Computed values

## NaLaMgWO₆ in C2/m
HSE06 results
magnetic moment per formula unit: 0.00 μB

## Mg₂SeS in P4̄m2
r2SCAN results
total spin moment per formula unit: 0.00 μB

## TaNi₅Be₂ in P4/nmm
r2SCAN results
net moment per formula unit: 0.00 μB

## CsSnON in Pbca
r2SCAN results
magnetic moment: 0.00 μB/formula unit

## MgCoNi in Amm2
r2SCAN results
magnetic moment per formula unit: 1.99 μB

## Tm₂ZnGa₃ in P3m1
r2SCAN results
remark: 4f moments left out
magnetic moment per formula unit: 0.00 μB

## Ba₂ZrTiO₆ in Amm2
r2SCAN results
total magnetic moment per formula unit: 0.00 μB

## Ti₃S in Cmcm
r2SCAN results
net magnetic moment: 0.00 μB/formula unit

## CoCu in Cmmm
vdW-DF-cx results
remark: another spin order may be lower
magnetic moment per formula unit: 1.59 μB

## Ba2Cu3RhF12 in R-3m
r2SCAN results
magnetic moment: 2.00 μB per formula unit

## Ni3AuH in Pm-3m
r2SCAN results
remark: the magnetic order is undecided
net moment per formula unit: 0.00 μB

## NiGa2VO6 in C2/c
r2SCAN+U results
total magnetization: 0.00 μB per formula unit

## MnW₇(P₂O₇)₈ in P1̄
r2SCAN+U results
remark: the magnetic order is undecided
total magnetic moment per formula unit: 17.00 μB

## Co2O3 in R-3
r2SCAN+U results
total magnetic moment: 0.00 μB/formula unit

## Fe₂GeSi in P6̄m2
WC results
remark: another spin order may be lower
total magnetization: 2.26 μB per formula unit

## MoZn₅ in Cmmm
r2SCAN results
total magnetic moment per formula unit: 0.00 μB

## ZrNbC2 in R-3m
r2SCAN results
magnetic moment: 0.00 μB per formula unit

## Na₂(NO₃)(OH) in Cm
r2SCAN+rVV10 results
total magnetization: 0.00 μB per formula unit

## CrCo2PdN in P4/mmm
r2SCAN results
remark: another spin order may be lower
total spin moment: 6.33 μB/formula unit

## Y₂MnZrS₆ in R3
PBEsol results
remark: another spin order may be lower
total magnetic moment per formula unit: 5.0 μB

## Zn3InAlO6 in R3m
r2SCAN results
net moment: 0.00 μB/formula unit

## AlBO₃ in Pbcn
r2SCAN results
magnetic moment: 0.00 μB/formula unit

## beta-NiMn
r2SCAN results
net magnetic moment: 4.75 μB per formula unit

## Li₆Co₃I₁₄ in P2/m
r2SCAN+rVV10 results
magnetic moment per formula unit: 0.00 μB